Calculations on alpha-BaTi(PO4)2 with AFQMC on cohesion (against r²SCAN) yield a cohesive energy correction ΔE_coh from AFQMC of -0.10 eV per atom. Calculations on bilayer ZrGeTe with r²SCAN+rVV10 (remark: this method failed a lab check: work of separation) yield a work of separation of 0.479 J/m2. With r²SCAN and r²SCAN+rVV10, we obtain for W3MoSe6S2 [P3m1] a maximum Pockels coefficient r_max of 0.24 pm/V, a maximum n³r of 13.2 pm/V and a largest n³r divided by the dielectric constant along the field of 0.92 pm/V. With r²SCAN+rVV10, we obtain for CuTaNbS4 [P3m1] an elastic modulus c11 of 204 GPa, an elastic modulus c12 of 60.3 GPa, an elastic modulus c13 of 19.1 GPa and an elastic modulus c33 of 95.5 GPa. With r2SCAN meta-GGA, we obtain for Ag2ZrF8 [P-3m1] a largest spin magnetic moment in an atom-centered sphere of 0.40 μB. With r²SCAN+D3(BJ), we obtain for C8H8Br4 [P21/c] a m_h* (harmonic average over directions) of 1.490 m_0. Calculations on LaPd5Au2 [I4/mmm] with r2SCAN meta-GGA yield a C_abs/V of a small sphere in water (400–700 nm) of 16 μm²/μm³ and a C_abs/V of a small sphere in water (700–1350 nm) of 3.8 μm²/μm³. With r²SCAN+U, we obtain for Sr4CaYCu4Co2O14 [C2/m] a logarithmic derivative of the magnetic moment with respect to volume of 0.36 and a modulus of hydrostatic compression of 122 GPa. Calculations on HSbS2 [C2/m] with r²SCAN+D3(BJ) yield a calculated band gap of 1.52 eV. Calculations on NaCaNi4In4 [P-1] with DFT (PBEsol) yield a K_0 of 67 GPa. With r2SCAN meta-GGA, we obtain for a MgP2(1 0 1) slab [P43212] (MgP-terminated, with P beneath) a perpendicular relaxation of the outermost magnesium atoms away from the slab's central plane of -0.77 Å and a perpendicular relaxation of the outermost phosphorus atoms away from the slab's central plane of -0.01 Å. With r²SCAN+rVV10, we obtain for In2SnS [I-42d] (T = 600 K) a lattice thermal conductivity (k_L) of 1.8 W/m-K, a lattice thermal conductivity without isotope scattering of 1.8 W/m-K, a lattice thermal conductivity of a polycrystal with 100 nm grains of 1.2 W/m-K, a phonon thermal diffusivity D_ph of 1.4 mm²/s, an isochoric heat capacity Cv of 1.34 MJ/(m³ K) and a heat-capacity-weighted phonon–phonon linewidth in per cent of frequency of 4.6. Calculations on Rh5Ir [C2/m] with r2SCAN meta-GGA (remark: metallic, and in good metals electrons carry most of the heat) yield a Pugh's ratio B/G of 1.71, a longitudinal acoustic velocity of 6.13 km/s, a sound velocity v_T (shear mode) of 3.52 km/s, a v_m of 3.91 km/s, a θ_D of 485 K and a minimum lattice thermal conductivity κ_min of 1.3 W/m-K. With r²SCAN and r²SCAN+rVV10, we obtain for Mg4Te3S [Pmm2] a n (E ∥ a) of 2.187, a refractive index for light polarized along the b axis of 2.188 and a refractive index n_c (E ∥ c) of 2.186. Calculations on Cs2GaVF6 [R-3m] with r²SCAN+U shifted to the HSE06 gap yield a refractive index in the long-wavelength limit of 1.62, an ion-clamped dielectric constant of 2.64, a RI at 589 nm of 1.64, a reciprocal dispersive power of 45, a direct-transition absorption onset at α = 1 × 10⁴ cm⁻¹ of 5.35 eV and a calculated onset–gap separation (E_onset − E_gap) of 1.68 eV. With r2SCAN meta-GGA, we obtain for Co4Ni7Pt [P-1] a shear modulus G of 105 GPa, a modulus of elasticity of 272 GPa, a Poisson's ratio of 0.30, a density ρ of 10.5 g/cc, a modulus of hydrostatic compression of 222 GPa and a universal anisotropy of 0.98. Calculations on CAl4Cl6O [R3m] with rVV10 yield an atomic volume of 26.0 Å³/atom. Calculations on C4H14Br4N2Pd [P21/c] with r²SCAN+rVV10 yield a m_e* at 9° from c of 0.88 m_0, an electron effective mass along b of 0.94 m_0 and an electron eff. mass (9° off the (100) normal) of 2.0 m_0. With r²SCAN+U, we obtain for RaVSi2O7 [I4/mmm] a calculated band gap of 2.50 eV. With r2SCAN meta-GGA, we obtain for HfRuIrGa [F-43m] a single-axis rms displacement u_rms (Hf, 298 K) of 0.052 Å, a single-axis rms displacement u_rms (Ru, 298 K) of 0.054 Å, a single-axis rms displacement u_rms (Ir, 298 K) of 0.054 Å and a single-axis rms displacement u_rms (Ga, 298 K) of 0.067 Å. Calculations on Ni21Sb2P6 [Fm-3m] with r2SCAN meta-GGA yield an atomic volume of 11.5 Å³/atom. With r²SCAN+SOC, we obtain for HfTiWSn [P4mm] a calculated band gap of 0.00 eV. Calculations on ZrGaAl [P-6m2] with r2SCAN meta-GGA yield a ΔH_f of -0.54 eV per atom. Calculations on Co2MoSi [P4/mmm] with r2SCAN meta-GGA yield a L* of 80, a CIELAB a* of -3, a b* coordinate in CIELAB colour space of -3 and a C* of 4. With r2SCAN meta-GGA, we obtain for Fe2Ge [Pbcm] a K_0 of 132 GPa. With r²SCAN shifted to the HSE06 gap with spin–orbit coupling, we obtain for BiAuIn4Se8 [R3m] a calculated onset–gap separation (E_onset − E_gap) of 0.24 eV, a direct-transition absorption onset at α = 10 × 10⁴ cm⁻¹ of 1.79 eV, a linear absorption coefficient (direct transitions, 589 nm) of 21 per μm and a maximum theoretical PV efficiency for a 0.5-micrometer-thick absorber (direct absorption only) of 3.1 %. Calculations on vanadium at the Al position in kyanite (Al2SiO5) (2i position, fractional coordinates 0.45, 0.7, 0.7) with HSE06 hybrid DFT yield a ZPL energy for hole capture by the -1 charge state of 4.90 eV, a Franck–Condon relaxation energy on hole trapping by the -1 charge state of 1.10 eV, a mean phonon energy ħω for hole capture at q = -1 of 97 meV, a S (Huang–Rhys, lower bound) for h⁺ capture at q = -1 of 11.3, a classical nonradiative hole-trapping barrier (defect charge -1 before capture) of 3.28 eV and an emission maximum assuming radiative hole capture by a center of charge -1 of 3.80 eV. With r2SCAN meta-GGA, we obtain for Ag2MnGaS4 [I-4] an Ag-4d N(E_F) per eV per Ag atom of 0.29, a Mn-3d N(E_F) per eV per Mn atom of 0.54, a Ga-4s N(E_F) per eV per Ga atom of 0.005, a Ga-4p N(E_F) per eV per Ga atom of 0.024 and a S-3p N(E_F) per eV per S atom of 0.55. With r2SCAN meta-GGA, we obtain for pyrite-type SiN2 a net magnetization of 0.00 μ_B/atom. With TM, we obtain for HfIr2Cu [I4/mmm] (same cell size and shape as TaIr2Cu) a mean density of states in a window of roughly ±0.2 eV centred on E_F of 0.718 states/eV per atom and an average electron speed at the Fermi level of 3.927 10⁵ m/s. With r2SCAN meta-GGA, we obtain for TaFeIr2 [I-4m2] (on the lattice of CrFeIr2) a lowest optical phonon frequency at Γ (imaginary shown as negative) of 135.6 cm⁻¹. With r2SCAN meta-GGA, we obtain for Sn at the Ni position in NiB [Cmcm] (1 in every 12 substituted) an energy of substitution of 5.42 eV.